First-principles data

DFT-HSE06 run on titanium tin oxide (TiSnO₄) (I4₁md, No. 109), V_Ti finished: transition level above valence band (-1/-4) = 1.40 eV, transition level below conduction band (-1/-4) = 2.04 eV
DFT-r2SCAN run on intermetallic Ba₂CuAu₃Al₄ (P4̄m2, No. 115) finished: interband ε2 (3 eV) = 6.5, interband ε2 (5 eV) = 6.0
DFT-r2SCAN run on intermetallic Ti₂MoZn (Fm3̄m, No. 225) finished: shear modulus = 49.5 GPa, Young's modulus = 134 GPa, Poisson ratio = 0.36, density = 6.89 g/cm³, hydrostatic bulk modulus = 155 GPa, universal anisotropy index = 0.18
DFT-r2SCAN run on intermetallic La₂Pd₃PtGa₄ (P4̄m2, No. 115) finished: absorption of a small sphere in water (400 to 700 nm) = 28 μm²/μm³, absorption of a small sphere in water (700 to 1350 nm) = 5.2 μm²/μm³
DFT-r2SCAN run on ordered PdSn₀.₅Ge₀.₅ (Pmn2₁, No. 31) finished: states at the Fermi level per eV per atom of its element (Pd 4d) = 0.15, states at the Fermi level per eV per atom of its element (Sn 5s) = 0.068, states at the Fermi level per eV per atom of its element (Sn 5p) = 0.25, states at the Fermi level per eV per atom of its element (Ge 4s) = 0.080, states at the Fermi level per eV per atom of its element (Ge 4p) = 0.26
DFT-r2SCAN run on FeAsTe (P21/c) finished: rms displacement along one axis (Fe, 0 K) = 3.6 pm, rms displacement along one axis (Fe, 300 K) = 5.6 pm, rms displacement along one axis (As, 0 K) = 3.6 pm, rms displacement along one axis (As, 300 K) = 6.2 pm, rms displacement along one axis (Te, 0 K) = 3.1 pm, rms displacement along one axis (Te, 300 K) = 6.0 pm
r2SCAN+U run on strontium lanthanum iron oxide (SrLaFe₂O₆) (P2₁/m, No. 11) finished: states at the Fermi level per eV per atom of its element (Sr 4d) = 0.003, states at the Fermi level per eV per atom of its element (La 5d) = 0.005, states at the Fermi level per eV per atom of its element (La 4f) = 0.004, states at the Fermi level per eV per atom of its element (Fe 3d) = 0.16, states at the Fermi level per eV per atom of its element (O 2p) = 0.15
DFT-r2SCAN run on ordered BaHf₀.₅Zr₀.₅O₃ (Fm3̄m, No. 225) (remark: without LO-TO splitting) finished: highest zone-center phonon frequency = 808 cm-1
r2SCAN + spin-orbit coupling run on Al2GeTe4 (I-4), holes (remark: The undoped crystal's own electrons and holes change the coefficient by 10 μV/K or more up to 10¹⁸ per cm³ at 600 K and up to 10¹⁹ at 900 K, and the second set's often at heavier doping and lower temperature too. Those values hang on the gap, and on giving electrons and holes the same relaxation time. r2SCAN usually makes a gap too narrow. HSE06 gives these bands a gap of 0.88 eV) finished: Seebeck coefficient at 900 K (doping 1e+18 per cm³) = 109 μV/K, Seebeck coefficient at 900 K (doping 1e+19 per cm³) = 369 μV/K, Seebeck coefficient at 900 K (doping 1e+20 per cm³) = 293 μV/K, Seebeck coefficient at 900 K (doping 1e+21 per cm³) = 103 μV/K
DFT-r2SCAN run on Ga₇BN₈ (Cm, No. 8), gallium 2p core state, reference: gallium, in space group 64 finished: binding energy from the valence band top = 1115.68 eV, binding energy shift = -0.72 eV, initial state part of the shift = -2.17 eV, screening part of the shift = 1.45 eV
DFT-r2SCAN run on BiMg2O2(PO4) (Cmcm), neutral Mg vacancy, Mg-rich finished: unrelaxed formation energy = 10.45 eV, change of net moment = 0.0 μB
r2SCAN+rVV10 run on SrHI₂ (C2/m, No. 12) finished: nearest neighbours (H–H) = 0.75 Å, nearest neighbours (H–I) = 3.09 Å, nearest neighbours (Sr–H) = 3.21 Å